Calculated properties

formula & space group & theory & remark & result \\
\hline
rhombohedral Pd$_2$Be & R$\bar{3}$m & r²SCAN & - & net moment per formula unit 0.00 μB \\
MoSi2-type Zr$_2$Pd & - & r2SCAN+rVV10 & - & total magnetization 0.00 μB per formula unit \\
trigonal NaMn$_2$AsSe & P3m1 & r²SCAN & - & magnetic moment per formula unit 0.00 μB \\
TaN & P63/mmc & r²SCAN & - & net magnetisation per formula unit 0.00 μ_B \\
Co3Ni3Cd2C2 & P4mm & LDA & - & magnetic moment per formula unit 0.00 μB \\
MnPt3 & P63/mmc & TM & - & magnetic moment 4.42 μB per formula unit \\
monoclinic La$_4$B$_2$N$_5$ & C2/m & r2SCAN+rVV10 & - & total magnetic moment 0.00 μB/formula unit \\
monoclinic CuMn$_5$Cl$_{12}$ & C2/m & r2SCAN+U+rVV10 & - & magnetic moment per formula unit 24.00 μB \\
α-SnO & - & r2SCAN+rVV10 & - & total magnetic moment 0.00 μB/formula unit \\
rhombohedral Gd$_2$Pt$_{15}$Cd$_3$ & R$\bar{3}$m & r²SCAN & - & net magnetisation per formula unit 0.00 μ_B \\
trigonal KNi$_2$GaO$_6$ & P$\bar{3}$1m & r2SCAN+U & - & total magnetic moment 0.00 μB/formula unit \\
tetragonal MgMn$_2$P$_2$ & P4mm & r2SCAN+rVV10 & - & magnetic moment 0.00 μB per formula unit \\
rhombohedral VPbO$_2$ & R$\bar{3}$m & LDA & another spin order may be lower & magnetic moment 1.76 μB per formula unit \\
rhombohedral Th$_3$W$_4$N$_{12}$ & R3 & r²SCAN & - & magnetic moment per formula unit 0.00 μB \\
Ag2TeF6 & P42/mnm & r2SCAN+rVV10 & - & total magnetic moment per formula unit 0.00 μB \\
hexagonal ThAuSi & P$\bar{6}$m2 & r²SCAN & - & net moment 0.00 μB/formula unit \\